Simulation summary

r2SCAN run on monoclinic Bi2CmTiNbO9 (space group P21) finished: largest spin moment within a sphere = 6.39 μB, mean spin splitting in the top 1 eV of filled states = 0.017 eV, mean spin splitting in the bottom 1 eV of empty states = 0.010 eV, best other order less best altermagnet = 0.0 meV per magnetic atom
LDA run on rhombohedral PbSnZn2Se4 (space group R3m) finished: volume = 22.5 Å³/atom
r2SCAN+rVV10 run on NbO (100) deposited on hexagonal BN (0001) (remark: this method failed a lab check: work of separation) finished: work of separation = 0.87 J/m²
r2SCAN run on La6FeAl2 (space group P-62m) finished: field gradient Vzz (Fe) = -6.23 ×10²¹ V/m², field gradient's asymmetry (Fe) = 0.10, field gradient Vzz (Al) = 0.36 ×10²¹ V/m², field gradient's asymmetry (Al) = 0.08, quadrupole coupling size (Al) = 1.28 MHz, highest NQR line (Al) = 0.384 MHz
r2SCAN+U and PBEsol+U run on TiWO4 (space group P2/m) finished: strongest infrared line = 188 cm-1, strongest infrared line's intensity = 2193 km/mol, total infrared intensity = 10695 km/mol, highest polar longitudinal frequency = 791 cm-1
PBEsol run on rhombohedral Ti7TaC4 (space group R3m) finished: lowest optical phonon at the zone centre (negative if imaginary) = 161.4 cm⁻¹
HSE06 with spin–orbit coupling run on Ga0.625Al0.375N/AlN interface, coherently strained to (0001)-oriented AlN (remark: this method failed a lab check: barrier for holes) finished: hole barrier from the first layer into the second = 0.536 eV
r2SCAN run on monoclinic CsBiO2 (space group C2/c) finished: elastic constant (C11) = 39.0 GPa, elastic constant (C12) = 14.3 GPa, elastic constant (C13) = 24.2 GPa, elastic constant (C22) = 20.4 GPa, elastic constant (C23) = 18.2 GPa, elastic constant (C33) = 72.6 GPa
MACE-MPA-0 (machine-learned potential) run on hexagonal Mo3InS3 (space group P63/m), neutral interstitial In, 28-atom cell, from the pure elements finished: defect formation energy = 0.66 eV
r2SCANh run on monoclinic K2Sb4O11 (space group C2/m) finished: volume = 15.4 Å³/atom
r2SCAN run on tetragonal Ti2VFe3 (space group P4/mmm) finished: permittivity at 633 nm (ε1) = 1.4, permittivity at 633 nm (ε2) = 19
r2SCAN+rVV10 run on orthorhombic Ta2NbVS8 (space group Pmm2) finished: net moment = 0.29 μB/atom